Within AMSET, without screening, in r2SCAN with spin-orbit coupling, Cu2MgGeTe4 [I-42m] (temperature: 600, carriers: holes, doping: 19) is found to have a p-type carrier mobility at 600 K computed with AMSET of 125 cm²/(V s), a Seebeck coefficient calculated with AMSET at 600 K and a hole concentration of 10¹⁹ cm⁻³ of 265 μV K⁻¹ and a maximum p-type power factor at 600 K from AMSET of 30.6 μW/(cm K²).
Within AMSET without the carriers' screening of phonons (r2SCAN's bands fitted to HSE06's, with spin-orbit coupling), CuPt-ordered Ga2AsP is found to have a p-type carrier mobility at 600 K computed with AMSET of 110 cm²/(V s), a maximum p-type power factor at 600 K from AMSET of 31.8 μW/(cm K²), a Seebeck coefficient calculated with AMSET at 600 K and a hole concentration of 10¹⁹ cm⁻³ of 339 μV K⁻¹, a p-type zT_max at 600 K for an assumed κ_lat of 0.81, an AMSET hole mobility along the second-best axis at 600 K of 141 cm²/(V s) and an inverse hole lifetime due to polar phonons in the impurity-free crystal at 600 K of 32.4 per ps.